{"compound": "orthorhombic Sc₆SiS₄", "space_group": "#63", "method": "r²SCAN", "reflectance (450 nm) [%]": 38, "reflectance (550 nm) [%]": 37, "reflectance (633 nm) [%]": 52, "reflectance (650 nm) [%]": 54}